formula, space group, method, remark, result
trigonal Cr4Zn2CP, P-3m1, r2SCAN, doubtful: it relaxed to a cell whose proportions differ from the given one's by over 8%, unit cell volume (8 atoms) 103.7 Å³
NiNb3S6, P6322, r2SCAN, -, unit cell volume 349.0 Å³; number of atoms in the cell 20
hexagonal NbReSe4, P-6m2, rev-vdW-DF2, -, volume of the conventional unit cell 125.9 Å³; number of atoms in the cell 6; volume per atom 20.98 Å³
orthorhombic Cs2Zn3Cd5P2As4, Fmm2, N12, -, unit cell volume 1590 Å³; number of atoms in the cell 64; volume per atom 24.84 Å³
tetragonal HfSi2N4, I-42d, SevenNet-0 (machine-learned potential), -, conventional cell volume 297.5 Å³; number of formula units Z 4
trigonal Si7C, P3m1, PET-MAD-S 1.6 (machine-learned potential), -, unit cell volume (Z = 1) 140.7 Å³
beta-Nb2C, P-31m, PBE, -, volume of the unit cell (Z = 3) 126.9 Å³
orthorhombic TbAgGa2, Pnma, r2SCAN, -, unit-cell volume 305.9 Å³; number of atoms in the cell 16; volume per atom 19.12 Å³
monoclinic Ag2HgSiTeSe3, Cm, r2SCAN+rVV10, -, conventional cell volume (16 atoms) 422.2 Å³
Ti5MoN6, P-3m1, HISS, -, cell volume V (12 atoms) 111.5 Å³
monoclinic SiGeN2O, P21, MACE-MPA-0 (machine-learned potential), -, unit cell volume (Z = 2) 132.3 Å³; volume per atom 13.23 Å³
tetragonal NaZnP, P4/nmm, r2SCANh, -, cell volume V (Z = 2) 111.6 Å³